{"compound": "Mn5B2", "space_group": "No. 15", "system": "+3% uniaxial strain along [010], other dimensions held", "method": "PBEsol+DMFT", "electronic heat capacity coefficient [mJ/(mol K²)]": 41.419}
{"compound": "Sr4SnTe5", "space_group": "No. 79", "method": "r2SCAN+rVV10", "50 K vibrational entropy [J/(mol K)]": 87, "100 K vibrational entropy [J/(mol K)]": 213, "200 K vibrational entropy [J/(mol K)]": 372, "298 K vibrational entropy [J/(mol K)]": 468, "600 K vibrational entropy [J/(mol K)]": 641, "1000 K vibrational entropy [J/(mol K)]": 768}
{"compound": "Ti3In5", "space_group": "No. 47", "method": "DFT (r2SCAN)", "energy above the convex hull [meV atom⁻¹]": 68, "cohesive energy (E_coh) [eV per atom]": 3.44, "DOS(E_F) [per eV per atom]": 0.46, "bare Sommerfeld coefficient [mJ/(mol K²)]": 8.72, "ρ [g/cm³]": 7.42}
{"compound": "NiIrZn2", "space_group": "Fm-3m", "method": "DFT (r2SCAN)", "energy above the convex hull [meV atom⁻¹]": 11, "cohesive energy (E_coh) [eV per atom]": 3.92, "DOS(E_F) [per eV per atom]": 0.37, "bare Sommerfeld coefficient [mJ/(mol K²)]": 3.52, "ρ [g/cm³]": 12.5, "formation energy E_f calculated with spin–orbit coupling (SOC) [eV per atom]": -0.236}
{"compound": "usovite (Ba2CaMgAl2F14)", "method": "DFT (r2SCAN)", "50 K vibrational entropy [J/(mol K)]": 34, "100 K vibrational entropy [J/(mol K)]": 122, "200 K vibrational entropy [J/(mol K)]": 306, "298 K vibrational entropy [J/(mol K)]": 454, "600 K vibrational entropy [J/(mol K)]": 766, "1000 K vibrational entropy [J/(mol K)]": 1012}
{"compound": "ordered Y2Ge0.5Si0.5Te", "space_group": "No. 10", "method": "r2SCAN+rVV10", "energy above the convex hull [meV atom⁻¹]": 8, "cohesive energy (E_coh) [eV per atom]": 5.28, "DOS(E_F) [per eV per atom]": 0.11, "bare Sommerfeld coefficient [mJ/(mol K²)]": 1.08, "ρ [g/cm³]": 5.40, "formation energy E_f calculated with spin–orbit coupling (SOC) [eV per atom]": -1.366}
{"compound": "La12GaSi5", "space_group": "Immm", "method": "DFT (r2SCAN)", "energy above the convex hull [meV atom⁻¹]": 38, "cohesive energy (E_coh) [eV per atom]": 4.62, "DOS(E_F) [per eV per atom]": 0.79, "bare Sommerfeld coefficient [mJ/(mol K²)]": 33.5, "ρ [g/cm³]": 5.75}
{"compound": "Ti4WMn5", "space_group": "No. 123", "method": "DFT (r2SCAN)", "cohesive energy (E_coh) [eV per atom]": 4.37, "DOS(E_F) [per eV per atom]": 0.60, "bare Sommerfeld coefficient [mJ/(mol K²)]": 14.2, "ρ [g/cm³]": 8.06, "formation energy E_f calculated with spin–orbit coupling (SOC) [eV per atom]": -0.088}
{"compound": "D019 WCo3", "system": "-2.4% biaxial strain in the (0001) plane", "method": "PBEsol+DMFT", "electronic heat capacity coefficient [mJ/(mol K²)]": 17.088}
{"compound": "CrRh4CuAl2", "space_group": "No. 123", "method": "DFT (r2SCAN)", "energy above the convex hull [meV atom⁻¹]": 13, "cohesive energy (E_coh) [eV per atom]": 5.19, "DOS(E_F) [per eV per atom]": 0.36, "bare Sommerfeld coefficient [mJ/(mol K²)]": 6.72, "ρ [g/cm³]": 9.16}
{"compound": "BaIn2O4", "space_group": "No. 227", "method": "r2SCAN, harmonic", "r2SCAN first phonon gap ω_top/ω_bottom (no gap = 1)": 1.05, "phonon zero-point energy computed with the r2SCAN functional [meV atom⁻¹]": 51.7, "r2SCAN vibrational entropy at 298 K [J/(mol K)]": 174.3}
{"compound": "Rh2MnGe", "space_group": "P4/mmm", "method": "DFT (r2SCAN)", "energy above the convex hull [meV atom⁻¹]": 62, "cohesive energy (E_coh) [eV per atom]": 5.02, "DOS(E_F) [per eV per atom]": 0.36, "bare Sommerfeld coefficient [mJ/(mol K²)]": 3.36, "ρ [g/cm³]": 9.97}